{"formula": "SrAu2As4", "sg": "Fddd", "xc": "r2SCAN+rVV10", "computed band gap including spin-orbit coupling [eV]": 0.00}